Computed values

crystal  symmetry  method  result
TaCrIr6  P4/mmm  LDA  unit cell volume 110.7 Å³; number of formula units Z 1
Na2Ag2SeS  P4mm  LDA  unit cell volume 115.5 Å³; number of formula units Z 1
Hf3Pd3Cu2AuIn3  Imm2  r2SCAN+SOC  unit cell volume (Z = 2) 415.3 Å³
Sc6TeO4  C2/m  HISS  unit cell volume (Z = 2) 320.8 Å³; volume per atom 14.58 Å³
ThTeS  Pnma  r2SCAN+rVV10  unit cell volume 315.5 Å³; number of formula units Z 4; volume per atom 26.29 Å³
Tl4HfS4  I4_1/a  PBE  unit cell volume 1215 Å³; number of formula units Z 4
AsCl11  P-1  r2SCAN+rVV10  unit cell volume 307.8 Å³; number of formula units Z 1
CsNa2CdF5  Immm  LDA  unit cell volume 278.4 Å³; number of atoms in the cell 18